First-principles data

With DFT-HSE06, we obtain for the CaNi4O8(01-12) surface (R-3m) (outermost layer O, subsurface O and 2 Ni, from the bulk band edges) a valence band maximum below the vacuum level of 7.21 eV.
With DFT-r2SCAN, we obtain for the La2ZnSnO6(10-14) surface (R-3) (outermost layer 2 O, subsurface La2ZnSnO2, from the bulk band edges) a valence band maximum below the vacuum level of 6.13 eV.
Calculations on the trigonal Te(10-11) surface (P3_121) (outermost layer Te, subsurface Te and Te, from the bulk band edges) with DFT-HSE06 yield a valence band maximum below the vacuum level of 5.17 eV. In experiments on Te (P3121), the surface ionisation energy is 4.9 eV (sum of gap and electron affinity).
Calculations on the PrY3S6(100) surface (P2_1/m) (outermost layer S, subsurface Y, from the bulk band edges) with DFT-r2SCAN (remark: 4f levels left out) yield a valence band maximum below the vacuum level of 5.31 eV.
With DFT-r2SCAN, we obtain for the Bi2Cu2O2TeS(101) surface (P4mm) (outermost layer Te, subsurface O, from the bulk band edges) a valence band maximum below the vacuum level of 4.92 eV.
With DFT-r2SCAN, we obtain for the Na3VO4(110) surface (I-42m) a valence band maximum below the vacuum level of 5.05 eV.
With r2SCAN+rVV10, we obtain for the (10-1) surface of C5H10CuO6 (P21) (ending in H (out of H3O4) over H2O4 (out of H3O4) and H, from the bulk band edges) a valence band maximum below the vacuum level of 5.83 eV.
Calculations on the La3InTe6(111) surface (Cmc2_1) (outermost layer Te, subsurface In, from the bulk band edges) with r2SCAN+rVV10 yield a valence band maximum below the vacuum level of 5.14 eV.
With HISS, we obtain for the half-Heusler LiGaSi(110) surface (thickness t = 22.6 Å) a valence band maximum below the vacuum level of 4.37 eV.
Calculations on the ordered InAs0.75P0.25(010) surface (Pmm2) (outermost layer InAs, subsurface InAs and InAs, from the bulk band edges) with r2SCAN+rVV10 yield a valence band maximum below the vacuum level of 5.10 eV.
With HISS, we obtain for the (010) surface of In2Ga2P3As (Cm) (10.1 Å film) a valence band maximum below the vacuum level of 5.89 eV.
Calculations on the (100) surface of KAu(SO4)2 (C2/c) (ending in O over S, O and O, from the bulk band edges) with DFT-r2SCAN yield a valence band maximum below the vacuum level of 9.12 eV.
With DFT-r2SCAN, we obtain for the (001) surface of BaCdS2 (Pnma) (6.9 Å film) a valence band maximum below the vacuum level of 6.22 eV.
Calculations on the Ba2CoO4(001) surface (Pnma) (outermost layer Ba, subsurface 2 O, from the bulk band edges) with DFT-HSE06 yield a valence band maximum below the vacuum level of 4.89 eV.
Calculations on the (100) surface of Mg2NF (I41/amd) (ending in Mg2NF over Mg2NF, from the bulk band edges) with DFT-r2SCAN yield a valence band maximum below the vacuum level of 4.29 eV.
With r2SCAN+U, we obtain for the La5Mo2O12(010) surface (P1) (outermost layer 3 O (out of 4 O), subsurface 2 La, from the bulk band edges) a valence band maximum below the vacuum level of 3.96 eV.